First-principles data

Electrons as charge carriers in S4SnZn2 in No. 121 was studied in HSE06 + SOC, where its absolute Seebeck coefficient S(T = 900 K) at doping level N = 1e+18 cm⁻³ equals -488 uV/K, its absolute Seebeck coefficient S(T = 900 K) at doping level N = 1e+19 cm⁻³ equals -294 uV/K and its absolute Seebeck coefficient S(T = 900 K) at doping level N = 1e+20 cm⁻³ equals -135 uV/K. Within HSE06 + SOC, holes in BaGeSi3O9 in P-6c2 is found to have an absolute Seebeck coefficient S(T = 900 K) at doping level N = 1e+18 cm⁻³ of 794 uV/K, an absolute Seebeck coefficient S(T = 900 K) at doping level N = 1e+19 cm⁻³ of 596 uV/K, an absolute Seebeck coefficient S(T = 900 K) at doping level N = 1e+20 cm⁻³ of 397 uV/K and an absolute Seebeck coefficient S(T = 900 K) at doping level N = 1e+21 cm⁻³ of 201 uV/K. Electrons in SrYAuTe3 in P21/m was studied in HSE06 + SOC, where its absolute Seebeck coefficient S(T = 900 K) at doping level N = 1e+18 cm⁻³ equals -463 uV/K, its absolute Seebeck coefficient S(T = 900 K) at doping level N = 1e+19 cm⁻³ equals -339 uV/K and its absolute Seebeck coefficient S(T = 900 K) at doping level N = 1e+20 cm⁻³ equals -161 uV/K. Electrons in Ba2MgAs2 in Cmc21 was studied in HSE06 + SOC, where its absolute Seebeck coefficient S(T = 900 K) at doping level N = 1e+18 cm⁻³ equals -573 uV/K, its absolute Seebeck coefficient S(T = 900 K) at doping level N = 1e+19 cm⁻³ equals -377 uV/K, its absolute Seebeck coefficient S(T = 900 K) at doping level N = 1e+20 cm⁻³ equals -195 uV/K and its absolute Seebeck coefficient S(T = 900 K) at doping level N = 1e+21 cm⁻³ equals -85 uV/K. Within r2SCAN + SOC, p-type conduction in HLiO3PTl in No. 5 is found to have an absolute Seebeck coefficient S(T = 900 K) at doping level N = 1e+18 cm⁻³ of 823 uV/K, an absolute Seebeck coefficient S(T = 900 K) at doping level N = 1e+19 cm⁻³ of 624 uV/K, an absolute Seebeck coefficient S(T = 900 K) at doping level N = 1e+20 cm⁻³ of 426 uV/K and an absolute Seebeck coefficient S(T = 900 K) at doping level N = 1e+21 cm⁻³ of 226 uV/K. Within HSE06 + SOC, electrons as charge carriers in PRuSb in No. 31 is found to have an absolute Seebeck coefficient S(T = 900 K) at doping level N = 1e+18 cm⁻³ of -76 uV/K, an absolute Seebeck coefficient S(T = 900 K) at doping level N = 1e+19 cm⁻³ of -368 uV/K, an absolute Seebeck coefficient S(T = 900 K) at doping level N = 1e+20 cm⁻³ of -272 uV/K and an absolute Seebeck coefficient S(T = 900 K) at doping level N = 1e+21 cm⁻³ of -116 uV/K. Within r2SCAN + SOC, holes in CaAgP3O9 in P-1 (remark: The holes are so heavy that they may hop rather than move in bands, which the calculation assumes) is found to have an absolute Seebeck coefficient S(T = 900 K) at doping level N = 1e+18 cm⁻³ of 779 uV/K, an absolute Seebeck coefficient S(T = 900 K) at doping level N = 1e+19 cm⁻³ of 580 uV/K, an absolute Seebeck coefficient S(T = 900 K) at doping level N = 1e+20 cm⁻³ of 382 uV/K and an absolute Seebeck coefficient S(T = 900 K) at doping level N = 1e+21 cm⁻³ of 179 uV/K. Within HSE06 + SOC, electrons as charge carriers in rucklidgeite (Bi2PbTe4) is found to have an absolute Seebeck coefficient S(T = 900 K) at doping level N = 1e+18 cm⁻³ of 33 uV/K and an absolute Seebeck coefficient S(T = 900 K) at doping level N = 1e+20 cm⁻³ of -110 uV/K. P-type conduction in InP3Si in No. 62 was studied in HSE06 + SOC, where its absolute Seebeck coefficient S(T = 900 K) at doping level N = 1e+18 cm⁻³ equals 13 uV/K, its absolute Seebeck coefficient S(T = 900 K) at doping level N = 1e+19 cm⁻³ equals 266 uV/K and its absolute Seebeck coefficient S(T = 900 K) at doping level N = 1e+20 cm⁻³ equals 191 uV/K. Within HSE06 + SOC, holes in Ga5O7(OH) in P63mc is found to have an absolute Seebeck coefficient S(T = 900 K) at doping level N = 1e+18 cm⁻³ of 861 uV/K, an absolute Seebeck coefficient S(T = 900 K) at doping level N = 1e+19 cm⁻³ of 663 uV/K, an absolute Seebeck coefficient S(T = 900 K) at doping level N = 1e+20 cm⁻³ of 465 uV/K and an absolute Seebeck coefficient S(T = 900 K) at doping level N = 1e+21 cm⁻³ of 269 uV/K. Within r2SCAN + SOC, holes in Ba3B6O11F2 in P21 (remark: The holes are so heavy that they may hop rather than move in bands, which the calculation assumes) is found to have an absolute Seebeck coefficient S(T = 900 K) at doping level N = 1e+18 cm⁻³ of 774 uV/K, an absolute Seebeck coefficient S(T = 900 K) at doping level N = 1e+19 cm⁻³ of 576 uV/K, an absolute Seebeck coefficient S(T = 900 K) at doping level N = 1e+20 cm⁻³ of 377 uV/K and an absolute Seebeck coefficient S(T = 900 K) at doping level N = 1e+21 cm⁻³ of 171 uV/K. P-type conduction in CdGaNO in No. 29 was studied in HSE06 + SOC, where its absolute Seebeck coefficient S(T = 900 K) at doping level N = 1e+18 cm⁻³ equals 740 uV/K, its absolute Seebeck coefficient S(T = 900 K) at doping level N = 1e+19 cm⁻³ equals 542 uV/K, its absolute Seebeck coefficient S(T = 900 K) at doping level N = 1e+20 cm⁻³ equals 345 uV/K and its absolute Seebeck coefficient S(T = 900 K) at doping level N = 1e+21 cm⁻³ equals 156 uV/K. Within r2SCAN + SOC, p-type conduction in CuS7SnY3 in No. 173 is found to have an absolute Seebeck coefficient S(T = 900 K) at doping level N = 1e+18 cm⁻³ of 714 uV/K, an absolute Seebeck coefficient S(T = 900 K) at doping level N = 1e+19 cm⁻³ of 515 uV/K, an absolute Seebeck coefficient S(T = 900 K) at doping level N = 1e+20 cm⁻³ of 318 uV/K and an absolute Seebeck coefficient S(T = 900 K) at doping level N = 1e+21 cm⁻³ of 128 uV/K. Electrons in ferroelectric LiTaO3 in R3c was studied in HSE06 + SOC, where its absolute Seebeck coefficient S(T = 900 K) at doping level N = 1e+18 cm⁻³ equals -813 uV/K, its absolute Seebeck coefficient S(T = 900 K) at doping level N = 1e+19 cm⁻³ equals -614 uV/K, its absolute Seebeck coefficient S(T = 900 K) at doping level N = 1e+20 cm⁻³ equals -417 uV/K and its absolute Seebeck coefficient S(T = 900 K) at doping level N = 1e+21 cm⁻³ equals -221 uV/K. Within HSE06 + SOC, electrons as charge carriers in CLu3Tl in No. 221 is found to have an absolute Seebeck coefficient S(T = 900 K) at doping level N = 1e+18 cm⁻³ of -40 uV/K, an absolute Seebeck coefficient S(T = 900 K) at doping level N = 1e+19 cm⁻³ of -43 uV/K, an absolute Seebeck coefficient S(T = 900 K) at doping level N = 1e+20 cm⁻³ of -66 uV/K and an absolute Seebeck coefficient S(T = 900 K) at doping level N = 1e+21 cm⁻³ of -67 uV/K. Electrons in Tl3V5O14 in P31m was studied in HSE06 + SOC, where its absolute Seebeck coefficient S(T = 900 K) at doping level N = 1e+18 cm⁻³ equals -776 uV/K, its absolute Seebeck coefficient S(T = 900 K) at doping level N = 1e+19 cm⁻³ equals -577 uV/K, its absolute Seebeck coefficient S(T = 900 K) at doping level N = 1e+20 cm⁻³ equals -378 uV/K and its absolute Seebeck coefficient S(T = 900 K) at doping level N = 1e+21 cm⁻³ equals -178 uV/K. Within HSE06 + SOC, holes in Cu2CdO4 in I41/a is found to have an absolute Seebeck coefficient S(T = 900 K) at doping level N = 1e+18 cm⁻³ of 804 uV/K, an absolute Seebeck coefficient S(T = 900 K) at doping level N = 1e+19 cm⁻³ of 606 uV/K, an absolute Seebeck coefficient S(T = 900 K) at doping level N = 1e+20 cm⁻³ of 408 uV/K and an absolute Seebeck coefficient S(T = 900 K) at doping level N = 1e+21 cm⁻³ of 212 uV/K. Within HSE06 + SOC, electrons as charge carriers in Ca5P8 in No. 12 is found to have an absolute Seebeck coefficient S(T = 900 K) at doping level N = 1e+18 cm⁻³ of -676 uV/K, an absolute Seebeck coefficient S(T = 900 K) at doping level N = 1e+19 cm⁻³ of -478 uV/K, an absolute Seebeck coefficient S(T = 900 K) at doping level N = 1e+20 cm⁻³ of -281 uV/K and an absolute Seebeck coefficient S(T = 900 K) at doping level N = 1e+21 cm⁻³ of -100 uV/K. P-type conduction in zinc-blende mercury selenide in No. 216 was studied in HSE06 + SOC, where its absolute Seebeck coefficient S(T = 900 K) at doping level N = 1e+18 cm⁻³ equals -49 uV/K, its absolute Seebeck coefficient S(T = 900 K) at doping level N = 1e+19 cm⁻³ equals -3 uV/K, its absolute Seebeck coefficient S(T = 900 K) at doping level N = 1e+20 cm⁻³ equals 196 uV/K and its absolute Seebeck coefficient S(T = 900 K) at doping level N = 1e+21 cm⁻³ equals 113 uV/K. Electrons as charge carriers in GeInTe3 in No. 148 was studied in HSE06 + SOC, where its absolute Seebeck coefficient S(T = 900 K) at doping level N = 1e+18 cm⁻³ equals -586 uV/K, its absolute Seebeck coefficient S(T = 900 K) at doping level N = 1e+19 cm⁻³ equals -454 uV/K, its absolute Seebeck coefficient S(T = 900 K) at doping level N = 1e+20 cm⁻³ equals -263 uV/K and its absolute Seebeck coefficient S(T = 900 K) at doping level N = 1e+21 cm⁻³ equals -94 uV/K. Within r2SCAN + SOC, p-type conduction in hexagonal gallium telluride (remark: The undoped crystal's own electrons and holes change the coefficient by 10 μV/K or more up to 10¹⁸ per cm³ at 600 K and up to 10¹⁹ at 900 K, and the second set's often at heavier doping and lower temperature too. Those values hang on the gap, and on giving electrons and holes the same relaxation time. r2SCAN usually makes a gap too narrow. HSE06 gives these bands a gap of 0.78 eV) is found to have an absolute Seebeck coefficient S(T = 900 K) at doping level N = 1e+19 cm⁻³ of 250 uV/K and an absolute Seebeck coefficient S(T = 900 K) at doping level N = 1e+20 cm⁻³ of 136 uV/K. P-type conduction in magnesium orthotellurate in No. 148 was studied in HSE06 + SOC (remark: The holes are so heavy that they may hop rather than move in bands, which the calculation assumes), where its absolute Seebeck coefficient S(T = 900 K) at doping level N = 1e+18 cm⁻³ equals 846 uV/K, its absolute Seebeck coefficient S(T = 900 K) at doping level N = 1e+19 cm⁻³ equals 648 uV/K, its absolute Seebeck coefficient S(T = 900 K) at doping level N = 1e+20 cm⁻³ equals 450 uV/K and its absolute Seebeck coefficient S(T = 900 K) at doping level N = 1e+21 cm⁻³ equals 250 uV/K. Electrons as charge carriers in BaS2Te in No. 44 was studied in r2SCAN + SOC (remark: The undoped crystal's own electrons and holes change the coefficient by 10 μV/K or more up to 10¹⁸ per cm³ at 900 K, and the second set's often at heavier doping and lower temperature too. Those values hang on the gap, and on giving electrons and holes the same relaxation time. r2SCAN usually makes a gap too narrow. HSE06 gives these bands a gap of 1.64 eV), where its absolute Seebeck coefficient S(T = 900 K) at doping level N = 1e+18 cm⁻³ equals -638 uV/K, its absolute Seebeck coefficient S(T = 900 K) at doping level N = 1e+19 cm⁻³ equals -527 uV/K, its absolute Seebeck coefficient S(T = 900 K) at doping level N = 1e+20 cm⁻³ equals -333 uV/K and its absolute Seebeck coefficient S(T = 900 K) at doping level N = 1e+21 cm⁻³ equals -155 uV/K. P-type conduction in N11Si6Y3 in No. 100 was studied in HSE06 + SOC, where its absolute Seebeck coefficient S(T = 900 K) at doping level N = 1e+18 cm⁻³ equals 694 uV/K, its absolute Seebeck coefficient S(T = 900 K) at doping level N = 1e+19 cm⁻³ equals 496 uV/K, its absolute Seebeck coefficient S(T = 900 K) at doping level N = 1e+20 cm⁻³ equals 299 uV/K and its absolute Seebeck coefficient S(T = 900 K) at doping level N = 1e+21 cm⁻³ equals 107 uV/K. Holes in SmNbO4 in C2/c was studied in r2SCAN + SOC, where its absolute Seebeck coefficient S(T = 900 K) at doping level N = 1e+18 cm⁻³ equals 814 uV/K, its absolute Seebeck coefficient S(T = 900 K) at doping level N = 1e+19 cm⁻³ equals 616 uV/K, its absolute Seebeck coefficient S(T = 900 K) at doping level N = 1e+20 cm⁻³ equals 418 uV/K and its absolute Seebeck coefficient S(T = 900 K) at doping level N = 1e+21 cm⁻³ equals 228 uV/K. Within r2SCAN + SOC, holes in Cu2HgO4 in I41/a (remark: The undoped crystal's own electrons and holes change the coefficient by 10 μV/K or more up to 10²⁰ per cm³ at 600 K and up to 10²¹ at 900 K, and the second set's often at heavier doping and lower temperature too. Those values, of which some even have their sign reversed, hang on the gap, and on giving electrons and holes the same relaxation time. r2SCAN usually makes a gap too narrow. HSE06 gives these bands a gap of 1.58 eV) is found to have an absolute Seebeck coefficient S(T = 900 K) at doping level N = 1e+18 cm⁻³ of -226 uV/K, an absolute Seebeck coefficient S(T = 900 K) at doping level N = 1e+19 cm⁻³ of -212 uV/K, an absolute Seebeck coefficient S(T = 900 K) at doping level N = 1e+20 cm⁻³ of -4 uV/K and an absolute Seebeck coefficient S(T = 900 K) at doping level N = 1e+21 cm⁻³ of 247 uV/K. Within r2SCAN + SOC, electrons as charge carriers in Ag6O8SSi in No. 141 (remark: The undoped crystal's own electrons and holes change the coefficient by 10 μV/K or more up to 10¹⁹ per cm³ at 300 K, up to 10²⁰ at 600 K and up to 10²⁰ at 900 K, and the second set's often at heavier doping and lower temperature too. Those values hang on the gap, and on giving electrons and holes the same relaxation time. r2SCAN usually makes a gap too narrow. HSE06 gives these bands a gap of 0.90 eV) is found to have an absolute Seebeck coefficient S(T = 900 K) at doping level N = 1e+18 cm⁻³ of -93 uV/K, an absolute Seebeck coefficient S(T = 900 K) at doping level N = 1e+19 cm⁻³ of -101 uV/K, an absolute Seebeck coefficient S(T = 900 K) at doping level N = 1e+20 cm⁻³ of -142 uV/K and an absolute Seebeck coefficient S(T = 900 K) at doping level N = 1e+21 cm⁻³ of -62 uV/K. Holes in C8HCsN4O2 in P-1 was studied in HSE06 + SOC, where its absolute Seebeck coefficient S(T = 900 K) at doping level N = 1e+18 cm⁻³ equals 764 uV/K, its absolute Seebeck coefficient S(T = 900 K) at doping level N = 1e+19 cm⁻³ equals 566 uV/K, its absolute Seebeck coefficient S(T = 900 K) at doping level N = 1e+20 cm⁻³ equals 367 uV/K and its absolute Seebeck coefficient S(T = 900 K) at doping level N = 1e+21 cm⁻³ equals 164 uV/K. Within HSE06 + SOC, p-type conduction in CdInPSe in No. 160 is found to have an absolute Seebeck coefficient S(T = 900 K) at doping level N = 1e+18 cm⁻³ of 670 uV/K, an absolute Seebeck coefficient S(T = 900 K) at doping level N = 1e+19 cm⁻³ of 473 uV/K, an absolute Seebeck coefficient S(T = 900 K) at doping level N = 1e+20 cm⁻³ of 283 uV/K and an absolute Seebeck coefficient S(T = 900 K) at doping level N = 1e+21 cm⁻³ of 127 uV/K. Within HSE06 + SOC, p-type conduction in BCoMo in No. 62 is found to have an absolute Seebeck coefficient S(T = 900 K) at doping level N = 1e+18 cm⁻³ of 8 uV/K, an absolute Seebeck coefficient S(T = 900 K) at doping level N = 1e+19 cm⁻³ of 8 uV/K, an absolute Seebeck coefficient S(T = 900 K) at doping level N = 1e+20 cm⁻³ of 9 uV/K and an absolute Seebeck coefficient S(T = 900 K) at doping level N = 1e+21 cm⁻³ of 20 uV/K. Within r2SCAN + SOC, holes in Bi2Sb2Te3Se3 in R3m (remark: The undoped crystal's own electrons and holes change the coefficient by 10 μV/K or more up to 10¹⁹ per cm³ at 300 K, up to 10²⁰ at 600 K and up to 10²⁰ at 900 K, and the second set's often at heavier doping and lower temperature too. Those values hang on the gap, and on giving electrons and holes the same relaxation time. r2SCAN usually makes a gap too narrow. HSE06 gives these bands a gap of 0.06 eV) is found to have an absolute Seebeck coefficient S(T = 900 K) at doping level N = 1e+20 cm⁻³ of 164 uV/K and an absolute Seebeck coefficient S(T = 900 K) at doping level N = 1e+21 cm⁻³ of 106 uV/K. Within r2SCAN + SOC, p-type conduction in AgBi2ClS3 in No. 11 (remark: The undoped crystal's own electrons and holes change the coefficient by 10 μV/K or more up to 10¹⁸ per cm³ at 600 K and up to 10¹⁹ at 900 K, and the second set's often at heavier doping and lower temperature too. Those values hang on the gap, and on giving electrons and holes the same relaxation time. r2SCAN usually makes a gap too narrow. HSE06 gives these bands a gap of 1.16 eV) is found to have an absolute Seebeck coefficient S(T = 900 K) at doping level N = 1e+18 cm⁻³ of 235 uV/K, an absolute Seebeck coefficient S(T = 900 K) at doping level N = 1e+19 cm⁻³ of 518 uV/K, an absolute Seebeck coefficient S(T = 900 K) at doping level N = 1e+20 cm⁻³ of 357 uV/K and an absolute Seebeck coefficient S(T = 900 K) at doping level N = 1e+21 cm⁻³ of 160 uV/K.